Calculations on LaCuAuSn₂ in P4/nmm, #129 with r²SCAN yield a ΔHf of -0.6 eV/atom.
With r2SCAN+rVV10, we obtain for RbTlTe2Se4 in I-42m a ΔHf of -0.4 eV/atom.
Calculations on Ag₂CuSnTe₄ in Aem2, #39 with r²SCAN yield a ΔHf of -0.2 eV/atom.
With r2SCAN+rVV10, we obtain for Sr₄Hf₃Si(BO₃)₈ in P-1, #2 a ΔHf of -3.2 eV/atom.
With SevenNet-l3i5 (machine-learned potential), we obtain for AlPO₃Se in P1, #1 a ΔHf of -2.0 eV/atom.
Calculations on CrFeGaC in P-3m1, #164 with r²SCAN yield a ΔHf of 0.0 eV/atom.
With r²SCAN, we obtain for Ta₄Ge in I-4, #82 a ΔHf of -0.2 eV/atom.
With HSE, we obtain for InGaNSb in Pmmm, #47 (remark: doubtful: it includes the strain energy of another functional's geometry) a ΔHf of 1.1 eV/atom.